We ran DFT (r2SCAN) on the hexagonal intermetallic GdZnAl (10-12) surface (space group P63/mmc, #194) and found that its work function is 3.62 eV.
We ran r2SCAN+rVV10 on Ba2AgInTe5 (space group Cmc21) and found that its electron mass (along a) is 0.27 m_e, its electron mass (along c) is 0.69 m_e and its electron mass (along b) is 2.1 m_e.
We ran CHGNet 0.3.0 (machine-learned potential) on tetragonal intermetallic TaMo4 (space group I4/m, #87) (+2.4% biaxial strain in the (001) plane) and found that its lowest optical phonon at the zone centre (negative if imaginary) is 50.14 cm⁻¹.
We ran DFT (r2SCAN) on BaAuAl6 (space group P4/mmm) and found that its states at the Fermi level per eV per atom of its element (Ba 5d) is 0.25, its states at the Fermi level per eV per atom of its element (Au 5d) is 0.032 and its states at the Fermi level per eV per atom of its element (Al 3p) is 0.21.
We ran DFT (r2SCAN) on cubic Sc3GaC (scandium gallium carbide) (space group Pm-3m, #221) and found that its volume is 17.8 Å³/atom.
We ran hybrid DFT (HSE06) on monoclinic Sr2MgNpO6 (strontium magnesium neptunium oxide) (space group P21/c, #14) and found that its calculated band gap is 4.27 eV.
We ran DFT (r2SCAN) on monoclinic Li2MgPdO4 (lithium magnesium palladium oxide) (space group P2/m, #10) and found that its field gradient Vzz (Mg) is 1.06 ×10²¹ V/m², its field gradient's asymmetry (Mg) is 0.24, its quadrupole coupling size (Mg) is 5.08 MHz and its highest NQR line (Mg) is 1.51 MHz.
We ran DFT-PBEsol on rhombohedral InGa4P2As3 (space group R3m, #160) (-2.4% biaxial strain in the (0001) plane) and found that its volume is 21.9 Å³/atom.
When the neutral Sc vacancy (V_Sc) (10-fold site) in tetragonal Sc2BiO (scandium bismuth oxide) (space group P4/nmm, #129) (32-atom cell) is calculated with DFT (LDA), the density of states within about 0.4 eV of the Fermi level is 0.437 states/eV per atom.
When the monoclinic LiGaSi2Se6 (100) surface (space group Cc, #9) is calculated with DFT (r2SCAN), the surface energy is 0.31 J/m2.
When Ga2GeS (space group I-42d) is calculated with the study of doping limits (r2SCAN, against HSE06's band edges), the n-type doping limit below the conduction-band bottom is 0.29 eV, the p-type doping limit above the valence-band top is 0.21 eV and the lower doping limit is 0.21 eV.
We ran DFT (r2SCAN) on the neutral Fe vacancy (V_Fe) in monoclinic intermetallic FeZn13 (space group C2/m, #12) (Fe-rich) and found that its unrelaxed formation energy is 1.02 eV and its change of net moment is -1.9 μB.
We ran r2SCAN+rVV10 on rhombohedral intermetallic Ca2RhGa (space group R3m, #160) and found that its mean Bader basin volume (Ca) is 25.4 Å³, its mean Bader basin volume (Rh) is 37.6 Å³ and its mean Bader basin volume (Ga) is 23.9 Å³.
When monoclinic SbP2O7 (space group P21/c, #14) is calculated with DFT (r2SCAN), the electrons per atom (filled shells, O 2p) is 4.8 and the band centre from the valence band top (filled shells, O 2p) is -5.18 eV.
When monoclinic Ba2SrMoO6 (barium strontium molybdenum oxide) (space group P21/c, #14) is calculated with DFT (r2SCAN), the electron mass (along b) is 0.86 m_e, the electron mass (at 12° from a) is 0.95 m_e and the electron mass (at 12° from the normal to the ab plane) is 1.4 m_e.
When V2MnGe (space group Ama2) is calculated with r2SCAN + SOC, the spin magnetisation is 0.19 T.
We ran DFT (r2SCAN) on Li2MgSi (space group P-43m) and found that its mean Bader charge (Li) is 0.85 e, its mean Bader charge (Mg) is 1.50 e and its mean Bader charge (Si) is -3.20 e.
We ran DFT (r2SCAN) on orthorhombic intermetallic V2Co3Ga (space group Cmmm, #65) and found that its volume is 12.0 Å³/atom.
When monoclinic MgNiSi2O6 (space group P21/c, #14) is calculated with r2SCAN+U, the magnetic moment is 0.00 μB/atom.
We ran r2SCAN+rVV10 on rhombohedral Cs8PaO6 (cesium protactinium oxide) (space group R-3, #148) and found that its magnetic moment is 0.05 μB/atom.
We ran DFT (r2SCAN) on Ra2AlAmO5 (space group P21) and found that its electron density of states mass is 10 m_e, its effective density of conduction states at 300 K is 8e+20 per cm³, its distance to the next conduction band of its spin is 0.00 eV, its distance to the conduction bottom of the other spin is 0.82 eV, its hole density of states mass is 21 m_e and its effective density of valence states at 300 K is 2.4e+21 per cm³.
We ran HSE06 + SOC on electron transport in monoclinic barium diselenide (space group C2/c, #15) and found that its highest power factor over relaxation time (300 K) is 83 ×10¹⁰ W/(m K² s), its highest power factor over relaxation time (600 K) is 140 ×10¹⁰ W/(m K² s) and its highest power factor over relaxation time (900 K) is 180 ×10¹⁰ W/(m K² s).
When rhombohedral YZrAs2 (yttrium zirconium arsenide) (space group R-3m, #166) is calculated with DFT (r2SCAN), the field gradient Vzz (As) is -0.59 ×10²¹ V/m², the field gradient's asymmetry (As) is 0.00, the quadrupole coupling size (As) is 4.45 MHz and the highest NQR line (As) is 2.23 MHz.
We ran DFT (r2SCAN) on the a-Al2O3–crystalline Nb3ZrC4 interface, with 2 interfacial O atoms per nm² (remark: a learned potential made the glass) and found that its work function of the parted electrode is 5.417 eV and its unrelaxed work of separation is 2.992 J/m².
When trigonal In2RuO6 (indium ruthenium oxide) (space group P-31m, #162) is calculated with DFT (r2SCAN), the volume is 11.7 Å³/atom.
When the (010) surface of Ta3Al2Si4 (space group C2) is calculated with DFT (r2SCAN), the surface energy is 2.14 J/m2.
We ran DFT (r2SCAN) on CuZn15Hf16O48 (space group P1) and found that its shear modulus is 74 GPa and its Young's modulus is 198 GPa.
We ran hybrid DFT (HSE06) on Ti3O3N2 (space group Cm) and found that its calculated band gap is 2.98 eV.
When hexagonal Re2C (rhenium carbide) (space group P63/mmc, #194) is calculated with DFT (r2SCAN), the nearest neighbours (Re–C) is 2.16 Å.
When rhombohedral lithium niobite (space group R3m, #160) is calculated with DFT (r2SCAN), the highest polar longitudinal frequency is 729 cm-1.
When monoclinic intermetallic LaMg3In2 (space group C2/m, #12) is calculated with DFT (r2SCAN) (remark: metallic, and in good metals electrons carry most of the heat), the bulk over shear modulus is 1.73, the longitudinal sound speed is 4.14 km/s, the transverse sound speed is 2.36 km/s, the mean sound speed is 2.63 km/s, the Debye temperature is 265 K and the minimum lattice thermal conductivity is 0.57 W/(m K).
We ran r2SCAN+rVV10 on triclinic C30H28CuN8O6S2 (space group P-1, #2) and found that its energy above hull is 301 meV/atom, its cohesive energy is 4.93 eV/atom and its density is 1.59 g/cm³.